Calculations on SrCd$_2$InGe (strontium cadmium indium germanide) (I4mm) with HSE06 yield an electronic DOS in a window of about ±0.2 eV centered on the Fermi energy of 0.194 states/eV per atom.

Calculations on Ti$_2$PtN (titanium platinum nitride) (R$\bar{3}$m) with LDA yield an electronic DOS in a window of about ±0.2 eV centered on the Fermi energy of 0.598 states/eV per atom and a mean carrier speed at the Fermi energy of 3.338 10⁵ m/s.

Calculations on intermetallic MoGa (R$\bar{3}$m) with r2SCAN-L yield an electronic DOS in a window of about ±0.2 eV centered on the Fermi energy of 0.636 states/eV per atom, a mean carrier speed at the Fermi energy of 5.634 10⁵ m/s and a total-energy difference E − E_I41/amd of -49.55 meV per atom.

With PBEsol, we obtain for intermetallic HfZrPt$_2$Ga$_4$ (Amm2) (at a pressure of 16 GPa) an electronic DOS in a window of about ±0.2 eV centered on the Fermi energy of 0.338 states/eV per atom.

Calculations on the (10$\bar{1}$0) surface plane of Sc$_3$Zn$_4$Si$_2$ (scandium zinc silicide) (P$\bar{6}$2m) (5.6 Å thick layer) with HISS yield an electronic DOS in a window of about ±0.2 eV centered on the Fermi energy of 0.318 states/eV per atom.

Calculations on the (110) surface plane of intermetallic Hf$_4$MoPd (P4/mmm) (7.0 Å thick layer) with HSE06 yield an electronic DOS in a window of about ±0.2 eV centered on the Fermi energy of 0.664 states/eV per atom.

Calculations on Hf2WRu3Si3 (Amm2) with TPSS yield an electronic DOS in a window of about ±0.2 eV centered on the Fermi energy of 0.564 states/eV per atom.

With MS-B86bl, we obtain for CaPtPb2O6 (Cmmm) (+4.5% uniaxial strain along [100], other dimensions held) (remark: doubtful: the average over energy may be far from the value at the Fermi level itself, and can even change the other way) an electronic DOS in a window of about ±0.2 eV centered on the Fermi energy of 0.373 states/eV per atom.